DFT results

When In2CrSe2S2 [Imma, orthorhombic] is calculated with DFT-HSE06 (remark: another spin order may be lower), the magnetic moment is 3.58 μB/formula unit.

When SnIn8Cu7Te16 [I-4, tetragonal] is calculated with HSEsol, the magnetic moment is 0.00 μB/formula unit.

When cobalt chloride (CoCl2) [P2_1/c, monoclinic] is calculated with DFT-PBE, the magnetic moment per formula unit is 0.00 μB.

When In8Se7S5 [Imm2, orthorhombic] is calculated with r2SCAN+rVV10, the magnetic moment per formula unit is 0.00 μB.

When MnRbCs2Cl6 [I4/m, tetragonal] is calculated with r2SCAN+rVV10 (remark: the magnetic order is undecided), the net magnetic moment is 4.0 μB/formula unit.

We ran r2SCAN+U on CoMn2O4 [Cmcm] and found that its net magnetic moment is 5.00 μB per formula unit.

When Ti3ZnN2 [P-3m1, trigonal] is calculated with DFT-r2SCAN, the total spin moment per formula unit is 0.00 μB.

We ran r2SCAN+U on ferric arsenate (FeAsO4) [I-4, tetragonal] and found that its net moment per formula unit is 0.00 μB.